{"formula": "SrPdCuZn", "sg": "R3m", "xc": "DFT (r2SCAN)", "zz component of the Sr electric-field-gradient tensor in its principal axis system [×10²¹ V/m²]": -7.56, "strontium electric field gradient (EFG) asymmetry parameter": 0.00, "magnitude of CQ(Sr) [MHz]": 55.8, "highest Sr NQR frequency [MHz]": 9.29, "zz component of the Pd electric-field-gradient tensor in its principal axis system [×10²¹ V/m²]": 8.09, "palladium electric field gradient (EFG) asymmetry parameter": 0.00}